DFT results

Ba3B6O11F2 in P21 / r2SCAN (remark: without LO-TO splitting) / highest zone-center phonon 1408 cm⁻¹
Na2IrH2F8 in C2/m / r2SCAN / mean spins with what they induce (Ir) 1 μB